Calculated properties

| compound | symmetry | theory | real permittivity ε′ at 633 nm | imaginary permittivity ε″ at 633 nm |
|---|---|---|---|---|
| YNi4Sn2 | I4/mcm, tetragonal | r2SCAN meta-GGA | -0.65 | 14 |
| SrMg3Pt2 | C2/m, monoclinic | r2SCAN meta-GGA | -11 | 14 |